Computed values

formula & space group & functional & remark & result \\
\hline
NiRhF6 & P-31c & DFT-HSE06 & another spin order may be lower & net magnetic moment 3.00 μB/formula unit \\
nickel(II) niobate & P4_2/mnm & r2SCAN+U+rVV10 & - & net moment per formula unit 0.00 μB \\
Mn4CdZn2Al & I4/mmm & DFT-r2SCAN & the magnetic order is undecided & magnetic moment per formula unit 0.00 μB \\
Ba2RuNbO6 & Fm-3m & DFT (LDA) & - & net magnetic moment 1.0 μB per formula unit \\
RhIr3GaGe3 & Pm & DFT-PBEsol & - & magnetic moment 0.00 μB/formula unit \\
MgPtAl2O6 & P-1 & DFT-r2SCAN & - & magnetic moment 0.00 μB/formula unit \\
Ir2HfSi & Cmcm & DFT-r2SCAN & - & total spin moment per formula unit 0.00 μB \\
Ni2SiO3(O2) & P-6m2 & r2SCAN+U & - & net moment 0.00 μB per formula unit \\
BeGeSe3 & Cc & DFT-r2SCAN & - & net moment 0.00 μB per formula unit \\
Rb2HfO2F2 & I4/mmm & DFT-r2SCAN & - & total spin moment per formula unit 0.00 μB \\
MgBeSi2P4 & I-4 & r2SCAN+rVV10 & - & net magnetic moment per formula unit 0.00 μB \\
Mn5Ga6 & Immm & BEEF-vdW & another spin order may be lower & net magnetic moment 13.46 μB per formula unit \\
Mn2Fe3Ni5 & P2/m & DFT-PBE & another spin order may be lower & net moment 18.08 μB/formula unit \\
Rb8Hg4AlVSi2Te16 & P-42m & r2SCAN+rVV10 & - & total spin moment 0.00 μB/formula unit \\
Mg4Mn4Si3Ge & I4mm & PBEsol+SOC & not the ground state & magnetic moment 7.68 μB per formula unit \\
Mg3Ga2Se6 & C2 & DFT-r2SCAN & - & total spin moment per formula unit 0.00 μB \\